compound; symmetry; theory; average distance between each Br atom and its closest neighbour [Å]
Br2I4InRb2Sc; P-1; r²SCAN; 2.626